Pt4Rh2W (C2/m, No. 12); r²SCAN; interband imaginary permittivity ε″ at 0.5 eV: 145; interband imaginary permittivity ε″ at 0.75 eV: 100; interband imaginary permittivity ε″ at 1 eV: 83; interband imaginary permittivity ε″ at 1.25 eV: 67; interband imaginary permittivity ε″ at 1.5 eV: 49; interband imaginary permittivity ε″ at 2 eV: 42
CdPb2S2Se (C2, No. 5); PET-MAD-S 1.6 (machine-learned potential); polycrystalline transverse sound velocity: 1.554 km s⁻¹; Debye temperature from elastic constants: 177.2 K
Cd2IP3 (C2/c, No. 15); r2SCAN shifted to the HSE06 gap; refractive index n along [010] at λ = 589 nm: 3.36; refractive index for 589 nm light polarised at an angle of 21° to the a-axis: 3.40; refractive index at 31° from [001] at a wavelength of 589 nm: 3.45
β-Sr2SiO4 (P21/c), In substituting for Si, 1 in 4; r²SCAN; cell spin magnetic moment: 1 μ_B; maximum local spin moment: 0.462 μ_B
CoF6FrNi (Imma, No. 74); HSE06; calculated lowest direct bandgap: 2.39 eV; bandgap calculated with spin–orbit coupling (SOC): 2.27 eV
Na2ZnSiSe4 (I-4); vdW-DF (remark: doubtful: it includes the strain energy of another functional's geometry); formation energy from the elements: -0.88 eV atom⁻¹
KZn2AcF8 (I-4); r²SCAN; electron effective mass for density of states calculations: 0.55 m0; conduction-band effective DOS at room temperature: 1e+19 cm^-3; energy separation to the next conduction band: 2.74 eV; effective mass of a hole (m*h): 34 m0; effective hole mass for density of states calculations: 17 m0; effective density of states at the valence band edge at room temperature: 1.8e+21 cm^-3
B4NiSm (I4/mmm, No. 139); r²SCAN; shortest B–B bond length: 1.71 Å; first-neighbor distance r(Ni–B): 2.09 Å; first-neighbor distance r(Sm–B): 2.79 Å
Ac3Cu2MnO9 (P-3m1, No. 164); r2SCAN+U; first-neighbor distance r(Mn–O): 1.90 Å; first-neighbor distance r(Cu–O): 1.96 Å; first-neighbor distance r(Ac–O): 2.76 Å
Pt14CuGe (P2/m); r²SCAN; formation energy from the elements: -0.08 eV atom⁻¹
LaAuAg (I4mm), on the lattice of HfAuAg; OFR2; electronic DOS in a window of about ±0.2 eV centered on the Fermi energy: 0.399 states/eV per atom; mean carrier speed at the Fermi energy: 7.013 10⁵ m/s
AlGa2PSb2 (I-4m2); GGA-PBEsol; formation energy from the elements: -0.15 eV atom⁻¹
InGaN2 (I-42d); r²SCAN; B/G: 2.10; longitudinal sound velocity: 6.39 km s⁻¹; sound velocity vT (shear mode): 3.45 km s⁻¹; mean sound velocity vm: 3.85 km s⁻¹; Debye temperature (ΘD): 484 K; minimum lattice thermal conductivity: 1.3 W/mK
Cs2LiRh3F12 (R-3m); r²SCAN; second-order elastic constant C11: 96.2 GPa; second-order elastic constant C12: 35.7 GPa; second-order elastic constant C13: 22.4 GPa; second-order elastic constant C33: 82.1 GPa; second-order elastic constant C44: 18.0 GPa; second-order elastic constant C14: -3.8 GPa
Bi2Li3Y (P-3m1, No. 164), conduction-band electrons; HSE06 with spin–orbit coupling; thermopower at 600 K for a doping level of 1e+18 cm⁻³: -24 μV K⁻¹; thermopower at 600 K for a doping level of 1e+19 cm⁻³: -26 μV K⁻¹; thermopower at 600 K for a doping level of 1e+20 cm⁻³: -42 μV K⁻¹; thermopower at 600 K for a doping level of 1e+21 cm⁻³: -70 μV K⁻¹
PuCoGa (P-62m); r²SCAN; average Bader volume per Pu atom: 20.2 Å^3; average Bader volume per Co atom: 15.5 Å^3; average Bader volume per Ga atom: 16.2 Å^3